Calculated properties

[DFT-r2SCAN] Mo3 Ta2 Ti2 (C2/m): elastic stiffness C44 = 53.4 GPa, elastic stiffness C55 = 72.9 GPa, elastic stiffness C66 = 82.3 GPa, elastic stiffness C15 = -9.8 GPa, elastic stiffness C25 = 3.9 GPa, elastic stiffness C35 = 11.3 GPa
[DFT-r2SCAN] B2 Hf2 V1 (P4/mbm): elastic stiffness C11 = 358 GPa, elastic stiffness C12 = 90.1 GPa, elastic stiffness C13 = 112 GPa, elastic stiffness C33 = 331 GPa, elastic stiffness C44 = 174 GPa, elastic stiffness C66 = 154 GPa
[DFT-r2SCAN] LuGaO3 (P63/mmc): elastic stiffness C11 = 280 GPa, elastic stiffness C12 = 131 GPa, elastic stiffness C13 = 157 GPa, elastic stiffness C33 = 275 GPa, elastic stiffness C44 = 117 GPa
[DFT-r2SCAN] B4 Rh1 Zr1 (Pbam): elastic stiffness C11 = 486 GPa, elastic stiffness C12 = 162 GPa, elastic stiffness C13 = 145 GPa, elastic stiffness C22 = 517 GPa, elastic stiffness C23 = 140 GPa, elastic stiffness C33 = 452 GPa
[r2SCAN+rVV10] S1 Se5 Sn6 (C2/m): elastic stiffness C44 = 50.5 GPa, elastic stiffness C55 = 50.9 GPa, elastic stiffness C66 = 34.7 GPa, elastic stiffness C15 = -22.7 GPa, elastic stiffness C25 = 22.7 GPa, elastic stiffness C35 = -0.2 GPa
[DFT-r2SCAN] Pt1 Zn1 Zr1 (P-62m): elastic stiffness C11 = 234 GPa, elastic stiffness C12 = 127 GPa, elastic stiffness C13 = 141 GPa, elastic stiffness C33 = 170 GPa, elastic stiffness C44 = 67.5 GPa
[DFT-r2SCAN] B1 Ta4 Te5 (C2/m): elastic stiffness C44 = 44.9 GPa, elastic stiffness C55 = 37.1 GPa, elastic stiffness C66 = 46.2 GPa, elastic stiffness C15 = -1.7 GPa, elastic stiffness C25 = -11.9 GPa, elastic stiffness C35 = -15.6 GPa
[DFT-r2SCAN] Ga4 Mg1 Sr2 Zn3 (P-4m2): elastic stiffness C11 = 98.9 GPa, elastic stiffness C12 = 20.8 GPa, elastic stiffness C13 = 39.7 GPa, elastic stiffness C33 = 94.4 GPa, elastic stiffness C44 = 40.2 GPa, elastic stiffness C66 = 32.4 GPa